Calculated properties

r2SCAN+rVV10 gives GeSbTe3 (P21/m) a K$_0$ of 33 GPa.